First-principles data

HgIn₄P₄S (R3m, rhombohedral) by r²SCAN -> κ_lat along the a axis at room temperature from the phonon Boltzmann equation in r2SCAN 6.27 W/m·K, b-axis lattice thermal conductivity at room temperature from the Boltzmann transport equation with r2SCAN 6.27 W/m·K, lattice contribution to the c-axis thermal conductivity at room temperature from Boltzmann transport theory at the r2SCAN level 1.49 W/m·K, thermal-conductivity-weighted median phonon mean free path at room temperature from r2SCAN BTE calculations 29.0 nm, directionally averaged lattice thermal conductivity κl at room temperature for a monoisotopic composition (Peierls–Boltzmann equation, r2SCAN) 4.69 W/m·K, relative weight of four-phonon processes in the scattering of heat-conducting phonons at room temperature (r2SCAN Boltzmann transport) 23.8 %
KGdCuO₃ (C2/m, monoclinic) by Boltzmann equation in r2SCAN+U -> relative contribution of phonon coherences to the lattice thermal conductivity at room temperature (BTE, r2SCAN+U) 5.33 %, r2SCAN+U average phonon linewidth-to-frequency ratio at room temperature 2.2 %